crystal  symmetry  theory  result
intermetallic BaMg11Zn  C2/m, #12  DFT (r2SCAN)  energy above the ground-state hull 19 meV per atom; cohesive energy 1.78 eV atom⁻¹; total DOS at the Fermi energy 0.37 per eV per atom; band value of the electronic specific heat coefficient 11.3 mJ/(mol K²); volumetric mass density 2.46 g cm⁻³
intermetallic NiIr2Cu  P4mm, #99  DFT (r2SCAN)  energy above the ground-state hull 74 meV per atom; cohesive energy 5.64 eV atom⁻¹; total DOS at the Fermi energy 0.92 per eV per atom; band value of the electronic specific heat coefficient 8.64 mJ/(mol K²); volumetric mass density 16.56 g cm⁻³; ΔEf with SOC 0.057 eV atom⁻¹
YbCo6Ge6 (ytterbium cobalt germanide)  P6/mmm, #191  DFT (r2SCAN)  energy above the ground-state hull 62 meV per atom; cohesive energy 4.31 eV atom⁻¹; total DOS at the Fermi energy 0.50 per eV per atom; band value of the electronic specific heat coefficient 15.5 mJ/(mol K²); volumetric mass density 9.18 g cm⁻³; ΔEf with SOC -0.188 eV atom⁻¹
Bi2Mg4O9 (bismuth magnesium oxide)  P-3c1, #165  r2SCAN, quasi-harmonic to first order, at constant pressure, with the electrons' part, if any  Cp(300 K) from r2SCAN 291 J/(mol K)